Computed values

| formula | space group | functional | stiffness matrix element C44 [GPa] | stiffness matrix element C55 [GPa] | stiffness matrix element C66 [GPa] |
|---|---|---|---|---|---|
| ordered Hf1.5Zr1.5In | No. 47 | r²SCAN | 75.4 | 80.7 | 85.3 |